{"compound": "Na2Ag2Br3Cl", "space_group": "P4/mmm", "method": "r2SCAN meta-GGA", "static relative permittivity": 12.8}
{"compound": "TiSiC2", "space_group": "P3m1", "method": "DFT (PBEsol)", "remark": "doubtful", "static relative permittivity": 23.1}
{"compound": "BaC4O4", "space_group": "I4/mcm", "method": "r2SCAN+rVV10", "static relative permittivity": 7.1}
{"compound": "Na2LiBN2", "space_group": "I4/mmm", "method": "HSE06 hybrid DFT", "static relative permittivity": 8.3}